Simulation summary

Crystal	Symmetry	Theory	Result
IrSb₂	P2₁/c	DFT (r2SCAN)	temperature coefficient of the conduction band edge at 300 K (fixed lattice) -0.33 meV/K; conduction band edge shift due to zero-point motion in a fixed cell -37 meV; electron–phonon renormalisation of the conduction band minimum at 300 K with fixed lattice parameters -113 meV
CaSnO₃	Pnma	DFT (r2SCAN)	fixed-lattice dE_VBM/dT at 300 K 0.46 meV/K; zero-point shift ΔE_VBM without lattice expansion 316 meV; fixed-lattice ΔE_VBM(300 K) 389 meV